Calculated properties

formula, symmetry, system, method, binding energy of one added H atom [eV], volume that one added H atom takes up [Å³], change of the cell's net moment with one H atom added [μB]
Lu5Pd4, I4/mmm, hydrogen interstitial defect (H_i), r2SCAN, 1.17, -2.0, 0.00